Calculated properties

Task: estimate the r²SCAN with HSE06 band edges result for a Ba antisite on the Mg site (BaMg) in Ba2MgB2O6 (R-3m, no. 166) (remark: further charges may be stable).
Answer: trap level Et − Ev (-1/0) 5.61 eV, trap depth Ec − Et (-1/0) 1.00 eV, trap level Et − Ev (-3/-1) 5.96 eV, trap depth Ec − Et (-3/-1) 0.65 eV, trap level Et − Ev (-4/-3) 6.49 eV and trap depth Ec − Et (-4/-3) 0.12 eV

Q: What does HSE06 hybrid DFT give for the Hf vacancy (VHf) in monoclinic HfO2 (remark: the host may rearrange around v_Hf(0); the host may rearrange around v_Hf(-1))?
A: The trap level Et − Ev (-1/0) is 1.98 eV and the trap depth Ec − Et (-1/0) is 3.71 eV.

Q: What does r²SCAN with HSE06 band edges give for the Sb vacancy (VSb) in DyLi3Sb2 (P-3m1, no. 164) (remark: further charges may be stable; 4f levels left out)?
A: The trap level Et − Ev (0/+1) is 0.12 eV and the trap depth Ec − Et (0/+1) is 0.01 eV.

Q: What does r2SCAN meta-GGA give for a La–Ti defect pair (LaHf–TiHf) in ZrHfO4 (Pc, no. 7) (ordered arrangement of the alloy atoms)?
A: The trap level Et − Ev (-1/0) is 0.21 eV, the trap level Et − Ev (-2/-1) is 3.56 eV and the trap level Et − Ev (-3/-2) is 4.34 eV.